DFT results

FePtSb4 (space group P21/c) | r2SCAN | mean energy of a set of vacancies: 2.02 eV